Calculated properties

1. orthorhombic K2ZnGe2O6 (C222_1): r2SCAN+rVV10 density 3.86 g/cm³, energy above competing phases -6 meV/atom, cohesive energy 4.56 eV/atom